1. Li4RhHfO6 in C2: DFT-r2SCAN hole mass (along b) 3.1 m_e, hole mass (at 9° from the normal to the bc plane) 4.4 m_e, hole mass (at 9° from c) 8.8 m_e
2. MgCd2Se3 in P-3m1, (11-20) surface, 7.9 Å film: DFT-PBEsol calculated band gap 0.3 eV
3. Y2RuAl3 in R-3m: DFT-r2SCAN field gradient Vzz (Y) 3.92 ×10²¹ V/m², field gradient's asymmetry (Y) 0.00, field gradient Vzz (Ru) 3.12 ×10²¹ V/m², field gradient's asymmetry (Ru) 0.00, quadrupole coupling size (Ru) 34.7 MHz, highest NQR line (Ru) 10.4 MHz
4. Ca6Sn2NF in Fm-3m: r2SCAN+SOC (remark: The undoped crystal's own electrons and holes change the coefficient by 10 μV/K or more up to 10¹⁸ per cm³ at 600 K and up to 10¹⁹ at 900 K, and the second set's often at heavier doping and lower temperature too. Those values hang on the gap, and on giving electrons and holes the same relaxation time. r2SCAN usually makes a gap too narrow. HSE06 gives these bands a gap of 0.51 eV) undoped Seebeck coefficient with scattering by density of states (300 K) 63 μV/K, undoped Seebeck coefficient with scattering by density of states (600 K) 34 μV/K, undoped Seebeck coefficient with scattering by density of states (900 K) 19 μV/K
5. Na2AgPbCl8 in P-1: r2SCAN+rVV10 shifted to the HSE06 gap calculated onset above band gap 0.03 eV, onset of direct absorption at 10 per μm 1.69 eV, direct absorption at 589 nm 1.0 per μm, efficiency of an ideal solar cell 0.5 μm thick by direct absorption 21.9 %
6. ordered RbAgSe0.5Te0.5 in P-6m2: PET-MAD-S 1.6 (machine-learned potential) lowest optical phonon at the zone centre (negative if imaginary) 39.55 cm⁻¹
7. Ba2AuSb2 in C2/m, Sb-121 Moessbauer spectrometry: r2SCAN+rVV10 mean isomer shift against InSb 0.74 mm/s
8. Sn2ZrS4Se2 in P3m1: r2SCAN+D3(BJ) lowest optical phonon at the zone centre (negative if imaginary) 21.96 cm⁻¹
9. Ni3PdO6 in R3, temp. 300 K: r2SCAN+U frequency below which heat is carried (50%) 88 cm-1, frequency below which heat is carried (90%) 173 cm-1
10. Cu9(PO4)8 in P-1: r2SCAN+U shear modulus 34 GPa, Young's modulus 83 GPa
11. KAgF4 in I4/mcm, (112) slab, outermost layer F, subsurface 2 F: DFT-r2SCAN surface energy 0.3 J/m²
12. Zn2GeSe4 in I-42m, at 300 K: DFT-r2SCAN frequency below which heat is carried (50%) 39 cm-1, frequency below which heat is carried (90%) 70 cm-1